First-principles data

eta-Mn3N2 (space group I4/mmm), partner: GaN(10-10) by r2SCAN+rVV10 -> work of adhesion W_ad on GaN(101̄0) (r2SCAN+rVV10) 1.76 J m⁻², r2SCAN+rVV10 interface energy with GaN(101̄0) 1.82 J m⁻²